Computed values

compound	space group	functional	remark	result
V2W2Re	I4/mmm	DFT-r2SCAN	-	total magnetic moment 0.00 μB per formula unit
CoCu	Imma	DFT-PBE	another spin order may be lower	total magnetic moment 1.62 μB per formula unit
VRuP	Pmmn	DFT-PBEsol	the magnetic order is undecided	total magnetic moment 0.00 μB per formula unit
NaLa2Sb2TeSeI	P4/nmm	r2SCAN+rVV10	-	magnetic moment 0.00 μB per formula unit
Fe2TeS6	P42/mnm	HSEsol	another spin order may be lower	total magnetic moment 6.08 μB/formula unit
CrFe2I6	C2/m	r2SCAN+rVV10	another spin order may be lower	total magnetic moment 11.70 μB per formula unit
lanthanum orthoarsenate	I41/a	r2SCAN+rVV10	-	magnetic moment 0.00 μB per formula unit
Ta2Mn	I4/mcm	DFT-HSE06	-	magnetic moment 1.64 μB/formula unit
CoAlAm3S7	P63	DFT-r2SCAN	-	total magnetic moment per formula unit 19.00 μB
tristrontium tellurate	I41/a	DFT-HSE06	-	magnetic moment 0.00 μB per formula unit
Sr5Ga6O14	Cmc21	DFT-HSE06	-	total magnetic moment 0.00 μB per formula unit
La2OsIrI	P-6m2	r2SCAN+rVV10	-	total spin moment 0.00 μB per formula unit
EuIrGe	Pnma	DFT-PBE	-	net magnetic moment 0.00 μB per formula unit
Na2CuMgF6	P21/c	DFT-r2SCAN	the magnetic order is undecided	total spin moment 1.0 μB/formula unit
SiOI2	P21	DFT-PBE	-	magnetic moment 0.00 μB per formula unit
Na2MnFeO3	P212121	PBE+U	another spin order may be lower	total magnetic moment 1.00 μB per formula unit